First-principles data

Calculations on AuMgPtSc (F-43m, No. 216) with DFT-r2SCAN yield an E_above_hull of 22 meV/atom, an E_coh per atom of 4.65 eV per atom, a total DOS at the Fermi energy of 0.45 per eV per atom, a Sommerfeld parameter γ from the bare DOS at EF of 4.28 mJ/(mol K²), a mass per unit volume of 10.95 g cm⁻³ and a heat of formation with spin-orbit effects included of -0.937 eV per atom.
Calculations on RuSn2 (I4/mcm) with DFT-r2SCAN yield an E_above_hull of 68 meV/atom, an E_coh per atom of 4.37 eV per atom, a total DOS at the Fermi energy of 0.57 per eV per atom, a Sommerfeld parameter γ from the bare DOS at EF of 4.05 mJ/(mol K²), a mass per unit volume of 9.57 g cm⁻³ and a heat of formation with spin-orbit effects included of -0.088 eV per atom.
With DFT-r2SCAN, we obtain for IrNiRhW (I-4m2, No. 119) an E_above_hull of 41 meV/atom, an E_coh per atom of 6.52 eV per atom, a total DOS at the Fermi energy of 0.83 per eV per atom, a Sommerfeld parameter γ from the bare DOS at EF of 7.84 mJ/(mol K²), a mass per unit volume of 16.48 g cm⁻³ and a heat of formation with spin-orbit effects included of -0.227 eV per atom.
With DFT-r2SCAN, we obtain for CoPt3 (P6_3/mmc, No. 194) an E_above_hull of 83 meV/atom, an E_coh per atom of 5.49 eV per atom, a total DOS at the Fermi energy of 1.13 per eV per atom, a Sommerfeld parameter γ from the bare DOS at EF of 10.68 mJ/(mol K²), a mass per unit volume of 18.4 g cm⁻³ and a heat of formation with spin-orbit effects included of -0.039 eV per atom.
Calculations on Al3Ga8Zn2 (Cmmm, No. 65) with DFT-r2SCAN yield an E_above_hull of 86 meV/atom, an E_coh per atom of 2.72 eV per atom, a total DOS at the Fermi energy of 0.30 per eV per atom, a Sommerfeld parameter γ from the bare DOS at EF of 9.4 mJ/(mol K²) and a mass per unit volume of 5.45 g cm⁻³.
With DFT-r2SCAN, we obtain for Mn4ScW (F-43m, No. 216) an E_above_hull of 162 meV/atom, an E_coh per atom of 4.07 eV per atom, a total DOS at the Fermi energy of 0.94 per eV per atom, a Sommerfeld parameter γ from the bare DOS at EF of 13.26 mJ/(mol K²), a mass per unit volume of 8.41 g cm⁻³ and a heat of formation with spin-orbit effects included of 0.087 eV per atom.
Calculations on Ba3Ir4Sn16 (I4/mmm, No. 139) with DFT-r2SCAN yield an E_above_hull of 45 meV/atom, an E_coh per atom of 4.16 eV per atom, a total DOS at the Fermi energy of 0.51 per eV per atom, a Sommerfeld parameter γ from the bare DOS at EF of 27.6 mJ/(mol K²), a mass per unit volume of 8.12 g cm⁻³ and a heat of formation with spin-orbit effects included of -0.378 eV per atom.
Calculations on Br12Sn5Tl (C2/m, No. 12) with r2SCAN+rVV10 yield an E_above_hull of 92 meV/atom, an E_coh per atom of 2.84 eV per atom, a total DOS at the Fermi energy of 0.30 per eV per atom, a Sommerfeld parameter γ from the bare DOS at EF of 12.8 mJ/(mol K²), a mass per unit volume of 4.76 g cm⁻³ and a heat of formation with spin-orbit effects included of -0.737 eV per atom.
Calculations on Sc5Co2Rh (I4/mcm) with DFT-r2SCAN yield an E_above_hull of 53 meV/atom, an E_coh per atom of 4.76 eV per atom, a total DOS at the Fermi energy of 0.70 per eV per atom, a Sommerfeld parameter γ from the bare DOS at EF of 13.12 mJ/(mol K²) and a mass per unit volume of 5.02 g cm⁻³.
With DFT-r2SCAN, we obtain for Au2Mg5 (Ibam, No. 72) an E_above_hull of 14 meV/atom, an E_coh per atom of 2.65 eV per atom, a total DOS at the Fermi energy of 0.35 per eV per atom, a Sommerfeld parameter γ from the bare DOS at EF of 5.74 mJ/(mol K²), a mass per unit volume of 6.29 g cm⁻³ and a heat of formation with spin-orbit effects included of -0.472 eV per atom.
With DFT-r2SCAN, we obtain for AgAl3Ge4Sr2 (P-4m2, No. 115) an E_above_hull of 96 meV/atom, an E_coh per atom of 3.64 eV per atom, a total DOS at the Fermi energy of 0.19 per eV per atom, a Sommerfeld parameter γ from the bare DOS at EF of 4.5 mJ/(mol K²) and a mass per unit volume of 5.03 g cm⁻³.
Calculations on CoMoNi4 (C2/m, No. 12) with DFT-r2SCAN yield an E_above_hull of 63 meV/atom, an E_coh per atom of 4.81 eV per atom, a total DOS at the Fermi energy of 0.65 per eV per atom, a Sommerfeld parameter γ from the bare DOS at EF of 9.24 mJ/(mol K²) and a mass per unit volume of 9.54 g cm⁻³.